At the GGA-PBE level, monoclinic H₂PbCo₂As₂O₁₀ (C2/m) shows a unit-cell volume of 383.0 Å³ and a number of atoms in the cell of 34.